Computed values

According to r2SCAN+rVV10, Zr$_{2}$PTe$_{2}$ (space group R$\bar{3}$m) has a mean Bader basin volume V$_{Bader}$ of Zr of 14.2 Å³, a mean Bader basin volume V$_{Bader}$ of P of 24.4 Å³ and a mean Bader basin volume V$_{Bader}$ of Te of 36.4 Å³. At the r2SCAN+U level, SrMnP$_{2}$O$_{7}$ (space group P2$_{1}$/c) shows a mean Bader basin volume V$_{Bader}$ of Sr of 17.0 Å³, a mean Bader basin volume V$_{Bader}$ of Mn of 11.1 Å³, a mean Bader basin volume V$_{Bader}$ of P of 2.8 Å³ and a mean Bader basin volume V$_{Bader}$ of O of 15.8 Å³. At the r2SCAN level, CrAsTe (space group Pca21) shows a mean Bader basin volume V$_{Bader}$ of Cr of 12.2 Å³, a mean Bader basin volume V$_{Bader}$ of As of 23.9 Å³ and a mean Bader basin volume V$_{Bader}$ of Te of 29.3 Å³. At the r2SCAN level, Zn2GaAl3 (space group P63/mmc) shows a mean Bader basin volume V$_{Bader}$ of Zn of 16.7 Å³, a mean Bader basin volume V$_{Bader}$ of Ga of 18.1 Å³ and a mean Bader basin volume V$_{Bader}$ of Al of 14.0 Å³. According to r2SCAN, Ni$_{2}$Pt$_{6}$Al (space group P4$_{2}$/mnm) has a mean Bader basin volume V$_{Bader}$ of Ni of 10.0 Å³, a mean Bader basin volume V$_{Bader}$ of Pt of 17.0 Å³ and a mean Bader basin volume V$_{Bader}$ of Al of 4.4 Å³. At the r2SCAN+rVV10 level, C$_{20}$H$_{18}$Br$_{4}$Cl$_{2}$I$_{2}$N$_{2}$O$_{2}$ (space group P$\bar{1}$) shows a mean Bader basin volume V$_{Bader}$ of Cl of 29.0 Å³. According to r2SCAN, GaAlSn (space group P2$_{1}$/m) has a mean Bader basin volume V$_{Bader}$ of Ga of 19.5 Å³, a mean Bader basin volume V$_{Bader}$ of Al of 15.3 Å³ and a mean Bader basin volume V$_{Bader}$ of Sn of 28.4 Å³. At the r2SCAN level, V$_{2}$Ni$_{3}$Ru$_{3}$ (space group Pmmm) shows a mean Bader basin volume V$_{Bader}$ of V of 9.0 Å³, a mean Bader basin volume V$_{Bader}$ of Ni of 11.4 Å³ and a mean Bader basin volume V$_{Bader}$ of Ru of 15.1 Å³. According to r2SCAN, Sc$_{3}$Te$_{2}$ (space group Pnma) has a mean Bader basin volume V$_{Bader}$ of Sc of 14.9 Å³ and a mean Bader basin volume V$_{Bader}$ of Te of 37.3 Å³. According to r2SCAN, Zr8N7 (space group C2/m) has a mean Bader basin volume V$_{Bader}$ of Zr of 13.1 Å³ and a mean Bader basin volume V$_{Bader}$ of N of 12.6 Å³. At the r2SCAN level, LaPd2Ga4 (space group Pnma) shows a mean Bader basin volume V$_{Bader}$ of La of 22.6 Å³, a mean Bader basin volume V$_{Bader}$ of Pd of 20.9 Å³ and a mean Bader basin volume V$_{Bader}$ of Ga of 16.4 Å³. According to r2SCAN, Zn$_{3}$InGa$_{2}$ (space group C2/m) has a mean Bader basin volume V$_{Bader}$ of Zn of 16.7 Å³, a mean Bader basin volume V$_{Bader}$ of In of 21.0 Å³ and a mean Bader basin volume V$_{Bader}$ of Ga of 19.0 Å³. At the r2SCAN level, Ba4BiIr3O12 (space group C2/m) shows a mean Bader basin volume V$_{Bader}$ of Ba of 23.1 Å³, a mean Bader basin volume V$_{Bader}$ of Bi of 16.0 Å³, a mean Bader basin volume V$_{Bader}$ of Ir of 11.6 Å³ and a mean Bader basin volume V$_{Bader}$ of O of 13.1 Å³. According to r2SCAN+rVV10, GaSe$_{2}$ (space group P$\bar{1}$) has a mean Bader basin volume V$_{Bader}$ of Ga of 14.5 Å³ and a mean Bader basin volume V$_{Bader}$ of Se of 31.2 Å³. According to r2SCAN, Ba4Sn3O10 (space group Cmce) has a mean Bader basin volume V$_{Bader}$ of Ba of 24.2 Å³, a mean Bader basin volume V$_{Bader}$ of Sn of 9.9 Å³ and a mean Bader basin volume V$_{Bader}$ of O of 15.1 Å³. At the r2SCAN level, Rb$_{4}$IrO$_{4}$ (space group I4/m) shows a mean Bader basin volume V$_{Bader}$ of Rb of 25.5 Å³, a mean Bader basin volume V$_{Bader}$ of Ir of 21.9 Å³ and a mean Bader basin volume V$_{Bader}$ of O of 16.1 Å³. According to r2SCAN, CaCd$_{2}$P$_{2}$ (space group P$\bar{3}$m1) has a mean Bader basin volume V$_{Bader}$ of Ca of 14.0 Å³, a mean Bader basin volume V$_{Bader}$ of Cd of 20.2 Å³ and a mean Bader basin volume V$_{Bader}$ of P of 28.8 Å³. At the r2SCAN level, Rh$_{6}$In$_{2}$C (space group P4/mmm) shows a mean Bader basin volume V$_{Bader}$ of Rh of 15.6 Å³, a mean Bader basin volume V$_{Bader}$ of In of 14.2 Å³ and a mean Bader basin volume V$_{Bader}$ of C of 6.9 Å³. According to r2SCAN+rVV10, CuAgGa$_{2}$Po$_{2}$Se$_{2}$ (space group C2) has a mean Bader basin volume V$_{Bader}$ of Cu of 16.9 Å³, a mean Bader basin volume V$_{Bader}$ of Ag of 23.9 Å³, a mean Bader basin volume V$_{Bader}$ of Ga of 17.9 Å³, a mean Bader basin volume V$_{Bader}$ of Po of 39.2 Å³ and a mean Bader basin volume V$_{Bader}$ of Se of 30.2 Å³. At the r2SCAN+rVV10 level, Ca5Al2Sb6 (space group Pbam) shows a mean Bader basin volume V$_{Bader}$ of Ca of 14.9 Å³, a mean Bader basin volume V$_{Bader}$ of Al of 11.2 Å³ and a mean Bader basin volume V$_{Bader}$ of Sb of 46.4 Å³. According to r2SCAN+rVV10, C$_{11}$H$_{12}$Cl$_{3}$N$_{2}$O$_{2}$PS (space group P$\bar{1}$) has a mean Bader basin volume V$_{Bader}$ of Cl of 29.9 Å³. According to r2SCAN+rVV10, Ba$_{4}$GaN (space group C2/m) has a mean Bader basin volume V$_{Bader}$ of Ba of 39.9 Å³, a mean Bader basin volume V$_{Bader}$ of Ga of 43.7 Å³ and a mean Bader basin volume V$_{Bader}$ of N of 20.1 Å³. At the r2SCAN+rVV10 level, Y$_{6}$RhSb$_{2}$ (space group P$\bar{6}$2m) shows a mean Bader basin volume V$_{Bader}$ of Y of 19.8 Å³, a mean Bader basin volume V$_{Bader}$ of Rh of 40.1 Å³ and a mean Bader basin volume V$_{Bader}$ of Sb of 42.2 Å³. At the r2SCAN level, Fe$_{2}$Pd$_{8}$Ge (space group C2/m) shows a mean Bader basin volume V$_{Bader}$ of Fe of 10.6 Å³, a mean Bader basin volume V$_{Bader}$ of Pd of 15.7 Å³ and a mean Bader basin volume V$_{Bader}$ of Ge of 13.4 Å³. At the r2SCAN+rVV10 level, CaZn$_{2}$(BO$_{3}$)$_{2}$ (space group P$\bar{3}$) shows a mean Bader basin volume V$_{Bader}$ of Ca of 11.5 Å³, a mean Bader basin volume V$_{Bader}$ of Zn of 11.3 Å³, a mean Bader basin volume V$_{Bader}$ of B of 1.5 Å³ and a mean Bader basin volume V$_{Bader}$ of O of 15.2 Å³. At the r2SCAN level, SrCaCuSi$_{3}$ (space group Fmmm) shows a mean Bader basin volume V$_{Bader}$ of Sr of 18.7 Å³, a mean Bader basin volume V$_{Bader}$ of Ca of 14.6 Å³, a mean Bader basin volume V$_{Bader}$ of Cu of 19.9 Å³ and a mean Bader basin volume V$_{Bader}$ of Si of 25.2 Å³. At the r2SCAN level, Zr$_{6}$IrZn (space group R$\bar{3}$) shows a mean Bader basin volume V$_{Bader}$ of Zr of 18.4 Å³, a mean Bader basin volume V$_{Bader}$ of Ir of 30.2 Å³ and a mean Bader basin volume V$_{Bader}$ of Zn of 23.2 Å³. According to r2SCAN, NiAu$_{2}$Zn$_{5}$ (space group I4/mmm) has a mean Bader basin volume V$_{Bader}$ of Ni of 13.3 Å³, a mean Bader basin volume V$_{Bader}$ of Au of 19.4 Å³ and a mean Bader basin volume V$_{Bader}$ of Zn of 12.2 Å³. At the r2SCAN level, CaPdPtGa$_{2}$ (space group I$\bar{4}$m2) shows a mean Bader basin volume V$_{Bader}$ of Ca of 13.9 Å³, a mean Bader basin volume V$_{Bader}$ of Pd of 20.4 Å³, a mean Bader basin volume V$_{Bader}$ of Pt of 24.3 Å³ and a mean Bader basin volume V$_{Bader}$ of Ga of 17.2 Å³. At the r2SCAN level, Ta4N5 (space group I4/m) shows a mean Bader basin volume V$_{Bader}$ of Ta of 10.4 Å³ and a mean Bader basin volume V$_{Bader}$ of N of 11.7 Å³. According to r2SCAN, Y2AuAl (space group P4/mmm) has a mean Bader basin volume V$_{Bader}$ of Y of 16.7 Å³, a mean Bader basin volume V$_{Bader}$ of Au of 30.4 Å³ and a mean Bader basin volume V$_{Bader}$ of Al of 30.1 Å³. According to r2SCAN+U, Co$_{3}$O$_{2}$F$_{4}$ (space group P$\bar{1}$) has a mean Bader basin volume V$_{Bader}$ of Co of 8.2 Å³, a mean Bader basin volume V$_{Bader}$ of O of 12.5 Å³ and a mean Bader basin volume V$_{Bader}$ of F of 12.0 Å³.